{"compound": "SrCuPuO5", "space_group": "C2/c", "method": "r2SCAN+U", "Vzz(Sr) [×10²¹ V/m²]": 10.6, "EFG asymmetry parameter η at the Sr site": 0.18, "size of the Sr NMR quadrupolar coupling CQ [MHz]": 77.9, "position of the highest-frequency peak in the strontium NQR spectrum [MHz]": 12.9, "Vzz(Cu) [×10²¹ V/m²]": 9.98, "EFG asymmetry parameter η at the Cu site": 0.23}
{"compound": "NiPd2Ta", "space_group": "No. 139", "method": "r2SCAN", "imaginary part of the interband dielectric function at 3 eV": 28, "imaginary part of the interband dielectric function at 5 eV": 9.0}
{"compound": "Fm-3m ZrC(100) on Fm-3m LiI(100)", "method": "r2SCAN+rVV10 with HSE06 band edges", "remark": "this method failed a lab check: a barrier's change between two metals on one substrate", "electron barrier height [eV]": 3.25, "hole barrier height [eV]": 1.72}
{"compound": "La8PtGa2", "space_group": "C2/m", "method": "r2SCAN", "Vzz(Ga) [×10²¹ V/m²]": -2.67, "EFG asymmetry parameter η at the Ga site": 0.92, "size of the Ga NMR quadrupolar coupling CQ [MHz]": 11.1, "position of the highest-frequency peak in the gallium NQR spectrum [MHz]": 6.26}
{"compound": "C16H15NO4", "space_group": "No. 2", "method": "r2SCAN+rVV10", "nearest-neighbour H–O distance [Å]": 1.02, "nearest-neighbour C–H distance [Å]": 1.08, "nearest-neighbour C–O distance [Å]": 1.24, "nearest-neighbour C–N distance [Å]": 1.29, "NN C–C separation [Å]": 1.38}
{"compound": "CCaPRu2", "space_group": "No. 63", "method": "r2SCAN", "plasma frequency [eV]": 3.39, "root mean square (RMS) electron velocity on the Fermi surface [×10⁵ m/s]": 3.98, "figure of merit ρ0λ [×10⁻¹⁶ Ω m²]": 18.3, "smallest principal plasma frequency [eV]": 3.23, "ħω_p (max) [eV]": 3.69, "best-axis ρλ [×10⁻¹⁶ Ω m²]": 15.9}
{"compound": "Au2K2S4Sn", "space_group": "No. 2", "method": "revPBE+D3", "a-axis lattice constant [Å]": 7.164, "b lattice parameter [Å]": 8.101, "lattice constant c [Å]": 9.113, "α [°]": 71.89, "lattice angle β [°]": 82.02, "angle between the a and b axes [°]": 69.34}
{"compound": "AgRh4Sc5", "space_group": "No. 123", "method": "r2SCAN", "Vzz(Ag) [×10²¹ V/m²]": 2.21, "EFG asymmetry parameter η at the Ag site": 0.00}
{"compound": "Sc6Ni2Cu", "space_group": "Immm", "method": "r2SCAN", "E_f [eV atom⁻¹]": -0.26}
{"compound": "Al3As3Ga2Sb2", "space_group": "No. 8", "method": "PET-OMAD-S (machine-learned potential)", "average volume per atom [Å3/atom]": 25.0}
{"compound": "BaRuInGa2", "space_group": "P4/mmm", "method": "r2SCAN", "imaginary part of the interband dielectric function at 3 eV": 17, "imaginary part of the interband dielectric function at 5 eV": 5.5}
{"compound": "Al4S8Te(3 1 1) surface", "space_group": "No. 216", "method": "r2SCAN", "surface energy [J m-2]": 0.08}